Computed values

ScRh2Zn (space group P4/mmm) / DFT-r2SCAN / bandwidth of hyperbolic dispersion 0.00 eV / mean imaginary dielectric constant ε₂ due to interband transitions at wavelengths of 800 to 2500 nm 28
Y2AgGa9 (space group P4/mmm) / DFT-r2SCAN / bandwidth of hyperbolic dispersion 0.00 eV / mean imaginary dielectric constant ε₂ due to interband transitions at wavelengths of 800 to 2500 nm 66
MgIrIn2 (space group Cmcm) / DFT-r2SCAN / bandwidth of hyperbolic dispersion 0.00 eV / mean imaginary dielectric constant ε₂ due to interband transitions at wavelengths of 800 to 2500 nm 33
Zn2Ga8Al3 (space group Cmmm) / DFT-r2SCAN / bandwidth of hyperbolic dispersion 0.00 eV / mean imaginary dielectric constant ε₂ due to interband transitions at wavelengths of 800 to 2500 nm 92
Ca5Ag4Zn (space group P4/mmm) / DFT-r2SCAN / bandwidth of hyperbolic dispersion 0.00 eV / mean imaginary dielectric constant ε₂ due to interband transitions at wavelengths of 800 to 2500 nm 7.2
La3Ni3Si (space group C2/m) / DFT-r2SCAN / bandwidth of hyperbolic dispersion 0.00 eV / mean imaginary dielectric constant ε₂ due to interband transitions at wavelengths of 800 to 2500 nm 39
Pt9Cu2Zn (space group P4/mmm) / DFT-r2SCAN / bandwidth of hyperbolic dispersion 0.00 eV / mean imaginary dielectric constant ε₂ due to interband transitions at wavelengths of 800 to 2500 nm 61
Ni7InP2 (space group I4/mmm) / DFT-r2SCAN / bandwidth of hyperbolic dispersion 0.00 eV / mean imaginary dielectric constant ε₂ due to interband transitions at wavelengths of 800 to 2500 nm 42
Pt3Al5Si (space group C2/c) / DFT-r2SCAN / bandwidth of hyperbolic dispersion 0.00 eV / mean imaginary dielectric constant ε₂ due to interband transitions at wavelengths of 800 to 2500 nm 34
LaCu3Si (space group I4mm) / DFT-r2SCAN / bandwidth of hyperbolic dispersion 0.00 eV / mean imaginary dielectric constant ε₂ due to interband transitions at wavelengths of 800 to 2500 nm 31
Sc3Ni2Au (space group P4/mmm) / DFT-r2SCAN / bandwidth of hyperbolic dispersion 0.00 eV / mean imaginary dielectric constant ε₂ due to interband transitions at wavelengths of 800 to 2500 nm 13
Y6P3TeS2 (space group C2/m) / DFT-r2SCAN / bandwidth of hyperbolic dispersion 0.00 eV / mean imaginary dielectric constant ε₂ due to interband transitions at wavelengths of 800 to 2500 nm 4.7